CsZnNpSe3 [Cmcm]
functional: r2SCAN+rVV10
energy above the convex hull: 0.0 meV atom⁻¹
E_coh per atom: 4.07 eV/atom
mass density: 6.00 g/cm3
spin-orbit-corrected formation energy per atom: -1.458 eV/atom

CaEuPb2 [P4/mmm]
functional: r²SCAN
average volume per atom: 30.4 Å3/atom

Ge1 Te4 Zr1 [Cmc21], at 300 K
functional: r2SCAN+rVV10
median speed of heat-carrying phonons along the highest-κ direction: 1.4 km/s
median lifetime of phonons carrying heat along the best-conducting direction: 27 ps

Te4 Zr1 [I41/amd]
functional: r²SCAN
calculated E_gap: 0.00 eV

Ni3RuGe2 [Pmc21]
functional: r²SCAN
imaginary part of the interband dielectric function at 3 eV: 13
imaginary part of the interband dielectric function at 5 eV: 9.7

cubic Nb(110) contact on hexagonal BaNiO3(11-20)
functional: r2SCAN+rVV10 with HSE06 band edges
remark: this method failed a lab check: a barrier's change between two metals on one substrate
Schottky barrier to the conduction band: 0.39 eV
Schottky barrier to the valence band: 2.81 eV

Pd(001) bonded to Sn-terminated CaSnO3(010)
functional: r2SCAN+rVV10
remark: this method failed a lab check: a work of adhesion's change between two substrates
W_sep: 1.96 J m-2
effective work of adhesion min(W_sep, 2γ_metal): 1.96 J m-2
equilibrium wetting angle θeq: 94 deg

As2 S1 Se2 [R3m], mobile electrons
functional: HSE06 + SOC
maximum power factor per unit relaxation time (PF/τ) at room temperature: 23 ×10¹⁰ W/(m K² s)
maximum power factor per unit relaxation time (PF/τ) at 600 K: 61 ×10¹⁰ W/(m K² s)
maximum power factor per unit relaxation time (PF/τ) at 900 K: 100 ×10¹⁰ W/(m K² s)

Sc3Hf4ZrN8 [R-3m]
functional: r²SCAN
Drude plasma energy ħΩ_p: 6.50 eV
√⟨v_F²⟩: 8.61 ×10⁵ m/s
bulk resistivity × electron mean free path: 10.5 ×10⁻¹⁶ Ω m²
ωp,min: 6.39 eV
ωp,max: 6.70 eV
ρ × λ (best axis): 10.1 ×10⁻¹⁶ Ω m²

BiMnO(PO4) [P-1], at 600 K
functional: r2SCAN+U
50% thermal conductivity accumulation frequency at 100 nm grain size: 45 cm^-1
90% thermal conductivity accumulation frequency at 100 nm grain size: 292 cm^-1

Al4 Co2 Ir1 [R-3m], N_i^0 defect, 28-atom cell, from the pure elements
functional: SevenNet-0 (machine-learned potential)
formation enthalpy: 0.88 eV

Tl2SrCu2F7 [I4/mmm]
functional: r²SCAN
net spin moment: 0.08 μB/atom